Crystal	Symmetry	Case	Method	Remark	Result
AgHg2InS4	Cm	substitutional phosphorus on the sulfur site	r²SCAN+rVV10, against HSE06's band edges	-	defect's deepest level, from the nearer band edge 0.17 eV; defect's acceptor level, above the valence-band top 0.51 eV; defect's classical barrier to capture 0.21 eV; peak energy of the acceptor's emission 0.36 eV
24R-SiC	-	substitutional magnesium on the silicon site	r²SCAN, against HSE06's band edges	-	defect's deepest level, from the nearer band edge 1.20 eV
ordered Ga0.875Al0.125As	F-43m	substitutional germanium on the arsenic site	a hydrogen-like model (on r²SCAN's band mass)	a hydrogen-like estimate	defect's deepest level, from the nearer band edge 0.04 eV; dopant acceptor level above the valence-band top 0.04 eV
SrPb2NdGaTi3O12	P21	substitutional aluminum on the titanium site	r²SCAN, against HSE06's band edges	4f levels left out	defect's deepest level, from the nearer band edge 0.54 eV; dopant acceptor level above the valence-band top 0.54 eV
PrTeI	Pmmn	hydrogen interstitial	r²SCAN+rVV10, against HSE06's band edges	4f levels left out	defect's deepest level, from the nearer band edge 1.03 eV; defect's donor level, below the conduction-band bottom 1.17 eV; defect's acceptor level, above the valence-band top 1.03 eV; formation energy of interstitial H⁺ at the valence-band top 0.71 eV